Calculated properties

According to PET-MAD, by classical dynamics at 300 K, BaHf<sub>6</sub>N<sub>9</sub> (space group R-3) (temperature: 1200) has a linear CTE at room temperature (MD, universal potential) of 8.8 ppm/K.